Calculated properties

We ran HSE06 + SOC on the In0.125Ga0.875As0.1875P0.8125–InAlP (In fraction 0.1875) heterointerface (substrate: GaP(001)) and found that its electron barrier from the first layer into the second is -0.459 eV, its hole barrier from the first layer into the second is 0.605 eV, its computed first layer's gap is 1.926 eV and its computed second layer's gap is 2.072 eV.
When Ag4SnSb (P4mm) is calculated with hybrid DFT (HSE06), the bulk modulus is 74 GPa.
When TiAs2O6H2 (P-3) is calculated with r2SCAN+D3(BJ), the volume is 11.8 Å³/atom.
When MoPd2Au (R3m) is calculated with DFT (r2SCAN), the states at the Fermi level is 0.79 per eV per atom.
We ran r2SCAN+rVV10 on Cs2ReO3Cl3 (Pnma) and found that its energy above hull is 0.0 meV/atom, its cohesive energy is 4.36 eV/atom, its density is 4.47 g/cm³ and its formation energy with spin-orbit coupling is -1.905 eV/atom.
We ran r2SCAN+rVV10 on rock-salt CdTe (Fm-3m) and found that its colour CIELAB (L*) is 70, its colour CIELAB (a*) is 0.00, its colour CIELAB (b*) is -5 and its colour CIELAB (C*) is 5.
When MnCoRuSn (F-43m) is calculated with DFT (r2SCAN), the interband ε2 (3 eV) is 20 and the interband ε2 (5 eV) is 9.3.
We ran DFT (r2SCAN) on Sr2NiAs3 (Fmmm) and found that its nearest neighbours (Ni–As) is 2.26 Å and its nearest neighbours (Sr–As) is 3.12 Å.